Computed values

Formula & Symmetry & Case & Theory & Result \\
\hline
Ca3MgO4 (calcium magnesium oxide) & Pmmm, #47 & holes & r2SCAN + SOC & Seebeck coefficient at 600 K and a carrier concentration of 1e+18 cm⁻³ 754 μV K⁻¹; Seebeck coefficient at 600 K and a carrier concentration of 1e+19 cm⁻³ 556 μV K⁻¹; Seebeck coefficient at 600 K and a carrier concentration of 1e+20 cm⁻³ 360 μV K⁻¹; Seebeck coefficient at 600 K and a carrier concentration of 1e+21 cm⁻³ 178 μV K⁻¹ \\
SrCu4Sn2 & I4/mcm & -1.2% biaxial strain in the (001) plane & AM05 & calculated bandgap 0.0 eV \\